First-principles data

Ag5Ga (space group No. 12) / DFT (r2SCAN) / DOS(EF): 0.28 per eV per atom
ScAl8 (space group No. 139) / DFT (r2SCAN) / DOS(EF): 0.43 per eV per atom
La2Sc4Si3O2 (space group No. 139) / DFT (r2SCAN) / DOS(EF): 0.33 per eV per atom
Zr2Ru5SnSi2 (space group P4/mbm) / DFT (r2SCAN) / DOS(EF): 0.22 per eV per atom
La3TaPd12 (space group P4/mmm) / DFT (r2SCAN) / DOS(EF): 0.15 per eV per atom
Ti3Mn4Ge4 (space group No. 71) / DFT (r2SCAN) / DOS(EF): 0.54 per eV per atom
NiVTe4 (space group No. 12) / r2SCAN+rVV10 / DOS(EF): 0.39 per eV per atom
Ni7GaAs2 (space group No. 139) / DFT (r2SCAN) / DOS(EF): 0.35 per eV per atom